First-principles data

r²SCAN gives NbHf7N8 [Fm-3m, no. 225] a unit cell volume (64 atoms) of 736.0 Å³ and a volume per atom of 11.50 Å³. MACE-MPA-0 (machine-learned potential) predicts that AuNb7 [P4/mmm, no. 123] has a unit cell volume (8 atoms) of 145.1 Å³ and a volume per atom of 18.13 Å³.